DFT results

compound; space group; functional; result
MnNi4Pd; F-43m; r2SCAN; "free-carrier plasma energy without interband screening 4.81 eV; lowest plasmon energy 8.55 eV; localised surface plasmon Q factor (−ε1/ε2) for 633 nm light 0.17; αs (opaque sample) 35 %; visible light transmittance of a 10 nm film 22 %; average imaginary part of the interband relative permittivity (800–2500 nm) 38"
NbTiAs; Pmmn; r2SCAN; "free-carrier plasma energy without interband screening 3.41 eV; minimum Drude plasma frequency over polarization directions 2.64 eV; lowest plasmon energy 19.71 eV; αs (opaque sample) 41 %; visible light transmittance of a 10 nm film 20 %; width of the hyperbolic region 0.00 eV"
Ca4PtZn3; Pmm2; r2SCAN; "free-carrier plasma energy without interband screening 3.98 eV; minimum Drude plasma frequency over polarization directions 2.80 eV; lowest plasmon energy 10.78 eV; localised surface plasmon Q factor (−ε1/ε2) for 633 nm light 1.0; αs (opaque sample) 32 %; visible light transmittance of a 10 nm film 44 %"
Zn5Pd6Ti; P2/m; r2SCAN; "free-carrier plasma energy without interband screening 3.66 eV; minimum Drude plasma frequency over polarization directions 2.86 eV; lowest plasmon energy 11.29 eV; localised surface plasmon Q factor (−ε1/ε2) for 633 nm light 0.14; αs (opaque sample) 39 %; visible light transmittance of a 10 nm film 20 %"
SnRh2Y; P4/mmm; r2SCAN; "free-carrier plasma energy without interband screening 3.96 eV; minimum Drude plasma frequency over polarization directions 2.88 eV; lowest plasmon energy 15.11 eV; αs (opaque sample) 46 %; visible light transmittance of a 10 nm film 24 %; width of the hyperbolic region 0.00 eV"
Al3AuSc3Ge2; P-62m; r2SCAN; "free-carrier plasma energy without interband screening 3.19 eV; minimum Drude plasma frequency over polarization directions 2.05 eV; lowest plasmon energy 15.53 eV; αs (opaque sample) 46 %; visible light transmittance of a 10 nm film 21 %; width of the hyperbolic region 0.00 eV"
Ag5As; Cmmm; r2SCAN; "free-carrier plasma energy without interband screening 5.64 eV; minimum Drude plasma frequency over polarization directions 5.18 eV; localised surface plasmon Q factor (−ε1/ε2) for 633 nm light 0.74; αs (opaque sample) 32 %; visible light transmittance of a 10 nm film 29 %; width of the hyperbolic region 0.00 eV"
Zr6SbN; R-3; r2SCAN; "free-carrier plasma energy without interband screening 2.07 eV; minimum Drude plasma frequency over polarization directions 1.88 eV; lowest plasmon energy 15.75 eV; αs (opaque sample) 44 %; visible light transmittance of a 10 nm film 21 %; width of the hyperbolic region 0.00 eV"
Ni5Si3; I4cm; r2SCAN; "free-carrier plasma energy without interband screening 2.51 eV; minimum Drude plasma frequency over polarization directions 1.62 eV; lowest plasmon energy 19.61 eV; localised surface plasmon Q factor (−ε1/ε2) for 633 nm light 0.03; αs (opaque sample) 45 %; visible light transmittance of a 10 nm film 26 %"
CuTi6C4; Cmcm; r2SCAN; "free-carrier plasma energy without interband screening 2.51 eV; minimum Drude plasma frequency over polarization directions 1.68 eV; lowest plasmon energy 13.26 eV; αs (opaque sample) 48 %; visible light transmittance of a 10 nm film 29 %; width of the hyperbolic region 0.00 eV"
Ir3LaP; I4mm; r2SCAN; "free-carrier plasma energy without interband screening 3.36 eV; minimum Drude plasma frequency over polarization directions 2.41 eV; lowest plasmon energy 15.34 eV; localised surface plasmon Q factor (−ε1/ε2) for 633 nm light 0.10; αs (opaque sample) 42 %; visible light transmittance of a 10 nm film 22 %"
RhRuScGe; F-43m; r2SCAN; "free-carrier plasma energy without interband screening 1.82 eV; lowest plasmon energy 15.85 eV; αs (opaque sample) 50 %; visible light transmittance of a 10 nm film 22 %; average imaginary part of the interband relative permittivity (800–2500 nm) 23"